Calculated properties

| crystal | space group | system | functional | remark | result | experiment |
|---|---|---|---|---|---|---|
| Nb2OsB2 | P4/mnc | - | DFT (r2SCAN) | - | calculated band gap 0.00 eV | - |
| Rh5LaSb2 | Immm | - | DFT (r2SCAN) | - | imaginary part of the dielectric constant due to interband transitions at 3 eV 12; imaginary part of the dielectric constant due to interband transitions at 5 eV 6.8 | - |
| GaBa3O5 | I4/mcm | - | hybrid DFT (HSE06) | - | max. abs. magnetic moment per O atom (within atomic spheres) 0.84 μ_B | - |
| HfCr2K3Se6 | C2/m | - | r²SCAN+rVV10 | - | ⟨V_Bader⟩(K) 20.6 Å³; ⟨V_Bader⟩(Cr) 11.9 Å³; ⟨V_Bader⟩(Hf) 13.4 Å³; ⟨V_Bader⟩(Se) 32.4 Å³ | - |
| VNi | P21/m | -1.6% uniaxial strain along [010] | DFT (r2SCAN) | - | mean atomic volume 11.6 Å³/atom | - |
| Au5Ti | Cmmm | - | hybrid DFT (HSE06) | - | lowest zone-centre optic mode frequency (negative when imaginary) 54.59 cm-1 | - |
| Al3Ag | Pmmn | - | DFT (r2SCAN) | - | imaginary part of the dielectric constant due to interband transitions at 0.5 eV 90; imaginary part of the dielectric constant due to interband transitions at 0.75 eV 74; imaginary part of the dielectric constant due to interband transitions at 1 eV 85; imaginary part of the dielectric constant due to interband transitions at 1.25 eV 77; imaginary part of the dielectric constant due to interband transitions at 1.5 eV 49; imaginary part of the dielectric constant due to interband transitions at 2 eV 33 | - |
| CaSO4(001) (Cmcm) with a NaRhO2(0001) (R-3m) overlayer | - | - | r²SCAN+rVV10 with HSE06 band edges | - | valence band lineup (film measured from the substrate) 5.89 eV; conduction band lineup (film measured from the substrate) 0.916 eV | - |
| GaIn2YS6 | C2/c | - | r²SCAN+rVV10 | - | EFG tensor eigenvalue Vzz for Ga -5.59 ×10²¹ V/m²; η of the EFG at Ga 0.45; size of the Ga NMR quadrupolar coupling CQ 23.1 MHz; maximum gallium nuclear quadrupole resonance (NQR) frequency 11.9 MHz | - |
| Ta2TiSi2C5 | P3m1 | at 20 GPa | DFT (r2SCAN) | - | a-axis lattice constant 3.139 Å; lattice parameter c 13.36 Å; calculated density 7.662 g/cm³; mean nearest-neighbor separation 1.925 Å; shortest Ta–neighbor distance in the first coordination shell 2.001 Å; maximum first-shell bond length around tantalum 2.041 Å | - |
| Co4MgGe6 | I-42m | - | DFT (r2SCAN) | - | plasma frequency ωp 2.86 eV; root-mean-square Fermi velocity 4.24 ×10⁵ m/s; resistivity–mean free path product (ρλ) 28.7 ×10⁻¹⁶ Ω m²; ωp,min 1.76 eV; largest principal plasma frequency 3.27 eV; product of resistivity and electron mean free path along the most favourable axis 22.5 ×10⁻¹⁶ Ω m² | - |
| Pd2Rh | I4/mmm | hafnium on the rhodium site (Hf_Rh), 1 in 9 | DFT (PBEsol) | - | DOS near EF (about ±0.4 eV) 1.512 states/eV per atom; total spin moment ms of the cell 0.000 μ_B; maximum local spin moment 0.000 μ_B | - |
| Hg2Ag3 | C2/m | - | MACE-MPA-0 (machine-learned potential) | without LO-TO splitting | highest optical phonon frequency at Γ 108 cm-1 | - |
| Cu4Ni4Pd | I4/mmm | - | PBEsol+DMFT | - | maximum long-time d-shell magnetic moment in the paramagnetic phase 0.330 μ_B; maximum equal-time d-shell moment 1.012 μ_B; mass enhancement factor 2.220 | - |
| In4AsP3 | Amm2 | - | r²SCAN+rVV10 and r²SCAN | signs depend on the cell's orientation | e15 -0.01 C/m2; e24 0.01 C/m2; e31 -0.01 C/m2; e32 0.01 C/m2; e33 0.00 C/m2 | - |
| Pd6Mg2P | Immm | - | DFT (r2SCAN) | elastically unstable | elastic constant C11 165 GPa; elastic constant C12 146 GPa; elastic constant C13 109 GPa; elastic constant C22 153 GPa; elastic constant C23 121 GPa; elastic constant C33 190 GPa | - |
| kalsilite (AlKSiO4) | P63 | - | DFT (r2SCAN) | signs depend on the cell's orientation | ionic contribution to the Pockels coefficient r33 -0.63 pm/V; ionic contribution to the Pockels coefficient r41 0.22 pm/V; ionic contribution to the Pockels coefficient r13 -0.12 pm/V; ionic contribution to the Pockels coefficient r51 -0.17 pm/V | - |
| SnGaPt2 | P-6m2 | - | DFT (r2SCAN) | - | 5d-projected local density of states at the Fermi level per eV per platinum atom 0.19; 4s-projected local density of states at the Fermi level per eV per gallium atom 0.067; 4p-projected local density of states at the Fermi level per eV per gallium atom 0.33; 5s-projected local density of states at the Fermi level per eV per tin atom 0.065; 5p-projected local density of states at the Fermi level per eV per tin atom 0.39 | - |
| chalcopyrite CdSiP2 | - | +1.5% biaxial strain in the (001) plane, other dimensions held | DFT-LDA | - | hole effective mass mh* harmonically averaged over directions 0.242 mₑ | unstrained CdSiP2 (chalcopyrite, I-42d): hole mass = 0.7 m_e |
| Al5C3N | P63/mmc | neutral C vacancy, site 2a at 0 0 0, C-rich | DFT (r2SCAN) | - | change in total magnetic moment 0.0 μ_B | - |
| Ga3Ag7 | C2/m | - | DFT (r2SCAN) | - | shortest Ag–Ga distance 2.79 Å | - |
| TlNbHf2 | Cmcm | - | HISS | - | DOS near EF (about ±0.2 eV) 0.675 states/eV per atom | - |
| DyNaSe2 | R-3m | electron carriers | hybrid DFT (HSE06) | - | S (300 K, doping 1e+18 cm⁻³) -519 μV K⁻¹; S (300 K, doping 1e+19 cm⁻³) -323 μV K⁻¹; S (300 K, doping 1e+20 cm⁻³) -143 μV K⁻¹; S (300 K, doping 1e+21 cm⁻³) -38 μV K⁻¹ | - |
| ZnMgSi2As4 | I-4 | neutral missing zinc atom (v_Zn), Zn-rich | DFT (r2SCAN) | - | formation enthalpy 2.78 eV | - |
| Al2MgTe2Se2 | P1 | - | r²SCAN+rVV10 and r²SCAN | signs depend on the cell's orientation | piezoelectric modulus d21 -1.0 pC/N; piezoelectric modulus d22 1.4 pC/N; piezoelectric modulus d23 0.1 pC/N; piezoelectric modulus d24 0.8 pC/N; piezoelectric modulus d25 -4.5 pC/N; piezoelectric modulus d26 0.2 pC/N | - |
| triclinic RuP4 | - | (11-2) slab, P termination above P, 2 P, P, P and 3 Ru, from the bulk band edges | DFT (r2SCAN) | - | VBM depth below vacuum 5.74 eV | - |
| Nb5Si3(110) (I4/mcm) deposited on ScSe(100) (Fm-3m) | - | - | r²SCAN+rVV10 | - | W_sep 2.06 J/m^2; minimum interfacial distance 2.55 Å; ΔΦ (film relative to the substrate) 0.99 eV | - |
| Tl4Nb2S11 | P-1 | - | r²SCAN+rVV10 | - | E_hull 0.0 meV/atom; cohesive energy Ec 4.00 eV per atom; calculated density 5.22 g/cm³; heat of formation with spin-orbit effects included -0.624 eV per atom | - |
| TaCs2Br6 | Fm-3m | - | DFT (r2SCAN) | - | formation energy -1.66 eV per atom | - |
| Ca3GeS4 | Pmm2 | - | hybrid DFT (HSE06) | - | formation energy -1.77 eV per atom | - |
| Sb2S3 | P21/m | - | r²SCAN + spin-orbit coupling | The undoped crystal's own electrons and holes change the coefficient by 10 μV/K or more up to 10¹⁸ per cm³ at 900 K, and the second set's often at heavier doping and lower temperature too. Those values hang on the gap, and on giving electrons and holes the same relaxation time. r2SCAN usually makes a gap too narrow | relaxation-time-normalized electrical conductivity of the undoped crystal along its most conductive axis at 600 K 0.00060 ×10¹⁸ per Ω m s; relaxation-time-normalized electrical conductivity of the undoped crystal along its most conductive axis at 900 K 0.034 ×10¹⁸ per Ω m s; σ/τ (no doping, second principal direction, T = 600 K) 0.00027 ×10¹⁸ per Ω m s; σ/τ (no doping, second principal direction, T = 900 K) 0.018 ×10¹⁸ per Ω m s; undoped σ/τ along the least conducting axis at 600 K 0.00012 ×10¹⁸ per Ω m s; undoped σ/τ along the least conducting axis at 900 K 0.0073 ×10¹⁸ per Ω m s | - |
| CsSbSe2 | P21/c | on the r2SCAN+rVV10 structure | evGW0 | - | calculated minimum direct band gap 2.74 eV | - |